First-principles data

At the DFT-HSE06 level, a Te substitutional on Si in akimotoite (magnesium metasilicate) (sublattice concentration 1/8) (remark: doubtful: it includes the strain energy of another functional's geometry) shows a substitution energy E_sub of 8.71 eV.
At the DFT-r2SCAN level, HfCdMg2 (P4/mmm) (on the lattice of TiCdMg2) shows an elastic stiffness coefficient c44 of 67.40 GPa.
According to DFT-r2SCAN, MgAu2Al (Fm-3m, cubic) has a near-Fermi-level density of states (DOS, window half-width ≈ 0.2 eV) of 0.245 states/eV per atom and an average vF of 14.05 10⁵ m/s.
According to r2SCAN+rVV10, Cs2MgI2Br2 (I4/mmm, tetragonal) has a basal-plane hole effective mass of 0.65 m_0.
According to r2SCAN+rVV10 with HSE06 band edges, a S substitutional on As in Ca4As3 (Pbam, orthorhombic) (Wyckoff 8i, at 0.16 0.18 0.23 in direct coordinates) (remark: further charges may be stable) has a number of unpaired electrons in the +1 charge state of 0.00 and a number of unpaired electrons in the 0 charge state of 1.
According to r2SCAN+rVV10, MnAsSe4 (C2/m, monoclinic) (evaluated at temperature T = 300 K) has a κ-weighted median phonon group velocity for transport along the least conductive direction of 1.3 km/s and a median relaxation time τ of the heat carriers in the most thermally resistive direction of 55 ps.
According to r2SCAN+rVV10, C4H4N2NiO10V4 (Cmcm, orthorhombic) has an electron effective mass me* along the b direction of 2.3 m_0 and a me* along c of 4.3 m_0.
According to HSE06+SOC, lanthanum pentaphosphide (P2_1/m, monoclinic) has an undoped conductivity σ divided by scattering time τ at 300 K of 1.6e-05 ×10¹⁸ per Ω m s, an undoped conductivity σ divided by scattering time τ at 600 K of 0.017 ×10¹⁸ per Ω m s and an undoped conductivity σ divided by scattering time τ at 900 K of 0.22 ×10¹⁸ per Ω m s.
According to r2SCAN+rVV10, C9H16N3O2P (P2_1, monoclinic) has an electron effective mass me* along the b direction of 3.5 m_0, an electron effective mass me* at 6° to [101] of 5.8 m_0 and an electron effective mass me* at 12° to [10−1] of 13 m_0.
At the DFT (LDA) level, Mg4CoCu3 (P4/mmm, tetragonal) shows a magnetic moment per atom of 0.09 μ_B/atom.
According to DFT-r2SCAN, Y4NiRh2 (R-3m, rhombohedral) has a Re εr at 633 nm wavelength of -3.6 and an ε″(633 nm) of 14.
At the DFT-r2SCAN level, TiRh4Al3 (P4/mmm) shows an electronic density of states at the Fermi level N(EF) of 0.51 per eV per atom.